r²SCAN run on Zn2CdMgBa2Se6 (C2/m, no. 12), +1.6% biaxial strain in the (010) plane finished: longest distance from Zn to its first shell of neighbours = 2.508 Å, strain normal to the (010) plane = -0.872 %
r²SCAN run on CdZn3SSe2Te (P1, no. 1), -0.8% uniaxial strain along [001] finished: longest distance from Zn to its first shell of neighbours = 2.617 Å, mean transverse strain = 0.242 %